Task: estimate the r²SCAN result for Cr1 Mg1 Rh2 (P4/mmm, #123).
Answer: energy above hull 3 meV/atom, cohesive energy 4.35 eV/atom, states at Fermi level 0.57 per eV per atom, unenhanced Sommerfeld coefficient 5.40 mJ/(mol K²) and density 8.25 g/cm³

Task: estimate the r²SCAN result for Ba1 Ca2 Mg9 (R$\bar{3}$m, #166).
Answer: energy above hull 6 meV/atom, cohesive energy 1.90 eV/atom, states at Fermi level 0.65 per eV per atom, unenhanced Sommerfeld coefficient 18.4 mJ/(mol K²) and density 2.10 g/cm³

Q: What does r²SCAN give for LaZn (Pmma)?
A: The energy above hull is 0.0 meV/atom, the cohesive energy is 3.03 eV/atom, the states at Fermi level is 0.99 per eV per atom, the unenhanced Sommerfeld coefficient is 4.68 mJ/(mol K²) and the density is 6.52 g/cm³.

Q: What does r²SCAN give for Al8 Ca3 Sc1 (P3m1, #156)?
A: The energy above hull is 42 meV/atom, the cohesive energy is 3.61 eV/atom, the states at Fermi level is 0.48 per eV per atom, the unenhanced Sommerfeld coefficient is 13.6 mJ/(mol K²) and the density is 2.59 g/cm³.

Q: What does r²SCAN+rVV10 give for Ca1 Cs2 In1 Sb2 (Ibam, #72)?
A: The energy above hull is 64 meV/atom, the cohesive energy is 2.72 eV/atom, the states at Fermi level is 0.23 per eV per atom, the unenhanced Sommerfeld coefficient is 3.24 mJ/(mol K²), the density is 4.57 g/cm³ and the formation energy with spin-orbit coupling is -0.725 eV/atom.

Task: estimate the r²SCAN result for Pd1 Sc1 Y1 (Pnma, #62).
Answer: energy above hull 0.0 meV/atom, cohesive energy 4.74 eV/atom, states at Fermi level 1.06 per eV per atom, unenhanced Sommerfeld coefficient 7.47 mJ/(mol K²) and density 5.81 g/cm³

Q: What does r²SCAN+rVV10 give for Co3 Ni1 Se8 (C2/m, #12)?
A: The energy above hull is 33 meV/atom, the cohesive energy is 3.78 eV/atom, the states at Fermi level is 0.53 per eV per atom, the unenhanced Sommerfeld coefficient is 15.0 mJ/(mol K²) and the density is 6.73 g/cm³.

Q: What does r²SCAN give for Ag1 Cu4 Sb1 (F$\bar{4}$3m, #216)?
A: The energy above hull is 74 meV/atom, the cohesive energy is 3.42 eV/atom, the states at Fermi level is 0.13 per eV per atom, the unenhanced Sommerfeld coefficient is 1.86 mJ/(mol K²), the density is 9.32 g/cm³ and the formation energy with spin-orbit coupling is 0.077 eV/atom.

Q: What does r²SCAN give for As2 Ni1 Sc1 (P4/nmm, #129)?
A: The energy above hull is 110 meV/atom, the cohesive energy is 4.44 eV/atom, the states at Fermi level is 0.80 per eV per atom, the unenhanced Sommerfeld coefficient is 7.52 mJ/(mol K²) and the density is 6.42 g/cm³.

Q: What does r²SCAN+U give for Cu3TiCl2F6 (C2/m)?
A: The energy above hull is 44 meV/atom, the states at Fermi level is 0.37 per eV per atom, the unenhanced Sommerfeld coefficient is 10.3 mJ/(mol K²) and the density is 3.59 g/cm³.

Q: What does r²SCAN+rVV10 give for Br3 Si1 Tb3 (I4$_1$32, #214)?
A: The energy above hull is 0.0 meV/atom, the states at Fermi level is 0.31 per eV per atom, the unenhanced Sommerfeld coefficient is 5.04 mJ/(mol K²) and the density is 6.51 g/cm³.

Q: What does r²SCAN+rVV10 give for AgAu2SnTe4 (I-42m)?
A: The energy above hull is 89 meV/atom, the cohesive energy is 3.09 eV/atom, the states at Fermi level is 0.44 per eV per atom, the unenhanced Sommerfeld coefficient is 8.32 mJ/(mol K²), the density is 7.45 g/cm³ and the formation energy with spin-orbit coupling is -0.052 eV/atom.

Q: What does r²SCAN give for Au1 Ca1 Mg1 (P$\bar{6}$2m, #189)?
A: The energy above hull is 11 meV/atom, the cohesive energy is 3.08 eV/atom, the states at Fermi level is 0.51 per eV per atom, the unenhanced Sommerfeld coefficient is 3.63 mJ/(mol K²), the density is 6.15 g/cm³ and the formation energy with spin-orbit coupling is -0.690 eV/atom.

Task: estimate the r²SCAN result for Cu1 Pd3 Sb4 Sr2 (P$\bar{4}$m2, #115).
Answer: energy above hull 6 meV/atom, cohesive energy 3.74 eV/atom, states at Fermi level 0.38 per eV per atom, unenhanced Sommerfeld coefficient 8.9 mJ/(mol K²), density 7.46 g/cm³ and formation energy with spin-orbit coupling -0.744 eV/atom

Task: estimate the r²SCAN result for Al1 Co5 Y5 (Cmcm, #63).
Answer: energy above hull 17 meV/atom, cohesive energy 4.52 eV/atom, states at Fermi level 0.70 per eV per atom, unenhanced Sommerfeld coefficient 18.0 mJ/(mol K²) and density 5.79 g/cm³

Q: What does r²SCAN give for Ag1 Ba1 Mg2 Pt1 (I4mm, #107)?
A: The energy above hull is 45 meV/atom, the cohesive energy is 3.32 eV/atom, the states at Fermi level is 0.44 per eV per atom, the unenhanced Sommerfeld coefficient is 5.20 mJ/(mol K²), the density is 6.62 g/cm³ and the formation energy with spin-orbit coupling is -0.499 eV/atom.

Task: estimate the r²SCAN+U result for Bi4 Mn6 O19 (I23, #197).
Answer: energy above hull 72 meV/atom, states at Fermi level 0.36 per eV per atom, unenhanced Sommerfeld coefficient 24.4 mJ/(mol K²), density 7.53 g/cm³ and formation energy with spin-orbit coupling -1.516 eV/atom

Task: estimate the r²SCAN result for MgZrMn2Ge2 (P4mm).
Answer: energy above hull 70 meV/atom, cohesive energy 4.04 eV/atom, states at Fermi level 0.26 per eV per atom, unenhanced Sommerfeld coefficient 3.66 mJ/(mol K²) and density 5.93 g/cm³

Q: What does r²SCAN give for Sr3Ge3Si (C2/m)?
A: The energy above hull is 76 meV/atom, the cohesive energy is 3.65 eV/atom, the states at Fermi level is 0.34 per eV per atom, the unenhanced Sommerfeld coefficient is 5.67 mJ/(mol K²) and the density is 4.54 g/cm³.

Task: estimate the r²SCAN+rVV10 result for Pd1 Te5 Y6 (C2/m, #12).
Answer: energy above hull 0.0 meV/atom, cohesive energy 5.06 eV/atom, states at Fermi level 0.32 per eV per atom, unenhanced Sommerfeld coefficient 9.1 mJ/(mol K²), density 6.16 g/cm³ and formation energy with spin-orbit coupling -1.467 eV/atom

Q: What does r²SCAN give for Ag1 Ca4 Rh2 (I4/mmm, #139)?
A: The energy above hull is 102 meV/atom, the cohesive energy is 3.41 eV/atom, the states at Fermi level is 0.47 per eV per atom, the unenhanced Sommerfeld coefficient is 7.70 mJ/(mol K²) and the density is 4.63 g/cm³.

Q: What does r²SCAN+rVV10 give for Au3 Sb2 Sn2 (C2/m, #12)?
A: The energy above hull is 59 meV/atom, the cohesive energy is 3.47 eV/atom, the states at Fermi level is 0.38 per eV per atom, the unenhanced Sommerfeld coefficient is 6.23 mJ/(mol K²), the density is 10.38 g/cm³ and the formation energy with spin-orbit coupling is -0.047 eV/atom.

Task: estimate the r²SCAN result for Bi2 Mg1 Rh1 (P$\bar{3}$m1, #164).
Answer: energy above hull 11 meV/atom, cohesive energy 3.21 eV/atom, states at Fermi level 0.39 per eV per atom, unenhanced Sommerfeld coefficient 3.64 mJ/(mol K²), density 9.45 g/cm³ and formation energy with spin-orbit coupling -0.245 eV/atom

Q: What does r²SCAN give for CaCrCuAs2 (I-4m2)?
A: The energy above hull is 124 meV/atom, the cohesive energy is 3.65 eV/atom, the states at Fermi level is 0.41 per eV per atom, the unenhanced Sommerfeld coefficient is 4.90 mJ/(mol K²) and the density is 5.31 g/cm³.